DFT results

r2SCAN+rVV10 predicts that OsLiCl₆ (C2/m) has a cohesive energy with spin-orbit coupling of 3.22 eV/atom. r2SCAN+rVV10 predicts that Pt(NH₃)₂Cl₂ (dichlorodiammineplatinum(II)) (P-1) has a cohesive energy with spin-orbit coupling of 3.47 eV/atom.